{"formula": "Sc2SbN", "sg": "P4/nmm", "xc": "r²SCAN", "N quadrupolar coupling constant CQ (absolute value) [MHz]": 0.495, "highest-frequency N NQR line [MHz]": 0.371}
{"formula": "tetragonal Li2BaS2", "sg": "I4/mmm", "xc": "r²SCAN", "Ba quadrupolar coupling constant CQ (absolute value) [MHz]": 4.45, "highest-frequency Ba NQR line [MHz]": 2.22, "main component Vzz of the EFG tensor at S [×10²¹ V/m²]": -0.51, "asymmetry parameter η of the S EFG tensor": 0.00, "S quadrupolar coupling constant CQ (absolute value) [MHz]": 0.858, "highest-frequency S NQR line [MHz]": 0.429}
{"formula": "rhombohedral BaTiF6", "sg": "R-3m", "xc": "r²SCAN", "Ti quadrupolar coupling constant CQ (absolute value) [MHz]": 8.93, "highest-frequency Ti NQR line [MHz]": 1.91, "main component Vzz of the EFG tensor at F [×10²¹ V/m²]": 4.64, "asymmetry parameter η of the F EFG tensor": 0.67}
{"formula": "rhombohedral GdTc3O12", "sg": "R3c", "xc": "r²SCAN", "Tc quadrupolar coupling constant CQ (absolute value) [MHz]": 8.31, "highest-frequency Tc NQR line [MHz]": 1.27}
{"formula": "monoclinic K2AuOH", "sg": "P21/m", "xc": "r²SCAN", "H quadrupolar coupling constant CQ (absolute value) [MHz]": 0.300, "highest-frequency H NQR line [MHz]": 0.225}
{"formula": "SrLaO2Br", "sg": "Cmcm", "xc": "r²SCAN", "La quadrupolar coupling constant CQ (absolute value) [MHz]": 85.5, "highest-frequency La NQR line [MHz]": 18.3, "main component Vzz of the EFG tensor at O [×10²¹ V/m²]": 0.96, "asymmetry parameter η of the O EFG tensor": 0.17, "O quadrupolar coupling constant CQ (absolute value) [MHz]": 0.597, "highest-frequency O NQR line [MHz]": 0.178}
{"formula": "tetragonal CaPdIn5", "sg": "P4/mmm", "xc": "r²SCAN", "Pd quadrupolar coupling constant CQ (absolute value) [MHz]": 5.53, "highest-frequency Pd NQR line [MHz]": 1.66}
{"formula": "Ta6CoAs2", "sg": "P-62m", "xc": "r²SCAN", "As quadrupolar coupling constant CQ (absolute value) [MHz]": 1.23, "highest-frequency As NQR line [MHz]": 0.615}
{"formula": "DyIBr2", "sg": "C2/m", "xc": "r2SCAN+rVV10", "Br quadrupolar coupling constant CQ (absolute value) [MHz]": 68.6, "highest-frequency Br NQR line [MHz]": 34.6}
{"formula": "tetragonal SrMg2Ga2", "sg": "I4/mmm", "xc": "r²SCAN", "Mg quadrupolar coupling constant CQ (absolute value) [MHz]": 1.65, "highest-frequency Mg NQR line [MHz]": 0.495, "main component Vzz of the EFG tensor at Ga [×10²¹ V/m²]": -0.98, "asymmetry parameter η of the Ga EFG tensor": 0.00, "Ga quadrupolar coupling constant CQ (absolute value) [MHz]": 4.07, "highest-frequency Ga NQR line [MHz]": 2.04}
{"formula": "KLiMn(CO3)(PO4)", "sg": "P21", "xc": "r2SCAN+U", "Li quadrupolar coupling constant CQ (absolute value) [MHz]": 0.157, "highest-frequency Li NQR line [MHz]": 0.082, "main component Vzz of the EFG tensor at Mn [×10²¹ V/m²]": 1.51, "asymmetry parameter η of the Mn EFG tensor": 0.54, "Mn quadrupolar coupling constant CQ (absolute value) [MHz]": 12.1, "highest-frequency Mn NQR line [MHz]": 3.45}
{"formula": "tetragonal ordered Cs0.5K0.5NaSe", "sg": "P4mm", "xc": "r2SCAN+rVV10", "K quadrupolar coupling constant CQ (absolute value) [MHz]": 0.855, "highest-frequency K NQR line [MHz]": 0.427, "main component Vzz of the EFG tensor at Na [×10²¹ V/m²]": 0.22, "asymmetry parameter η of the Na EFG tensor": 0.52, "Na quadrupolar coupling constant CQ (absolute value) [MHz]": 0.546, "highest-frequency Na NQR line [MHz]": 0.285}
{"formula": "Y2Te2S", "sg": "Ibam", "xc": "r2SCAN+rVV10", "S quadrupolar coupling constant CQ (absolute value) [MHz]": 5.75, "highest-frequency S NQR line [MHz]": 2.97}
{"formula": "orthorhombic RbZnScSe3", "sg": "Cmcm", "xc": "r2SCAN+rVV10", "Zn quadrupolar coupling constant CQ (absolute value) [MHz]": 8.37, "highest-frequency Zn NQR line [MHz]": 2.45, "main component Vzz of the EFG tensor at Sc [×10²¹ V/m²]": 2.04, "asymmetry parameter η of the Sc EFG tensor": 0.02, "Sc quadrupolar coupling constant CQ (absolute value) [MHz]": 10.9, "highest-frequency Sc NQR line [MHz]": 2.33}
{"formula": "tetragonal HfTa2Ir9", "sg": "P4/mmm", "xc": "r²SCAN", "Ta quadrupolar coupling constant CQ (absolute value) [MHz]": 65.3, "highest-frequency Ta NQR line [MHz]": 14.0}
{"formula": "tetragonal La2Ni3RuGa4", "sg": "P-4m2", "xc": "r²SCAN", "Ru quadrupolar coupling constant CQ (absolute value) [MHz]": 73.8, "highest-frequency Ru NQR line [MHz]": 22.1}
{"formula": "KAsO2", "sg": "Pbcm", "xc": "r²SCAN", "As quadrupolar coupling constant CQ (absolute value) [MHz]": 239, "highest-frequency As NQR line [MHz]": 121}
{"formula": "tetragonal La2Mo2O7", "sg": "I41/a", "xc": "r2SCAN+U", "Mo quadrupolar coupling constant CQ (absolute value) [MHz]": 5.26, "highest-frequency Mo NQR line [MHz]": 1.44}
{"formula": "hexagonal Zr6CuIn2", "sg": "P-62m", "xc": "r²SCAN", "In quadrupolar coupling constant CQ (absolute value) [MHz]": 317, "highest-frequency In NQR line [MHz]": 52.9}
{"formula": "CsCrPuCl6", "sg": "C2", "xc": "r2SCAN+U", "Cr quadrupolar coupling constant CQ (absolute value) [MHz]": 23.0, "highest-frequency Cr NQR line [MHz]": 11.5}
{"formula": "orthorhombic ScRuPtAl", "sg": "Pmmm", "xc": "r²SCAN", "Ru quadrupolar coupling constant CQ (absolute value) [MHz]": 61.0, "highest-frequency Ru NQR line [MHz]": 16.5, "main component Vzz of the EFG tensor at Al [×10²¹ V/m²]": -1.44, "asymmetry parameter η of the Al EFG tensor": 0.48, "Al quadrupolar coupling constant CQ (absolute value) [MHz]": 5.10, "highest-frequency Al NQR line [MHz]": 1.47}
{"formula": "monoclinic KNaZnH4", "sg": "P21/m", "xc": "r²SCAN", "Na quadrupolar coupling constant CQ (absolute value) [MHz]": 1.57, "highest-frequency Na NQR line [MHz]": 0.805, "main component Vzz of the EFG tensor at Zn [×10²¹ V/m²]": 1.51, "asymmetry parameter η of the Zn EFG tensor": 0.54, "Zn quadrupolar coupling constant CQ (absolute value) [MHz]": 4.46, "highest-frequency Zn NQR line [MHz]": 1.27}
{"formula": "orthorhombic MgIn2Sn3", "sg": "Cmmm", "xc": "r²SCAN", "In quadrupolar coupling constant CQ (absolute value) [MHz]": 168, "highest-frequency In NQR line [MHz]": 27.9}
{"formula": "tetragonal LiRuSn4", "sg": "I4/mcm", "xc": "r²SCAN", "Ru quadrupolar coupling constant CQ (absolute value) [MHz]": 20.1, "highest-frequency Ru NQR line [MHz]": 6.03, "main component Vzz of the EFG tensor at Sn [×10²¹ V/m²]": -12.9, "asymmetry parameter η of the Sn EFG tensor": 0.71}